Simulation summary

1. calcite-type gallium borate(10$\bar{1}$4) surface, on: cation: r2SCAN E$_{ad}$ of CO on a metal(loid) cation -0.51 eV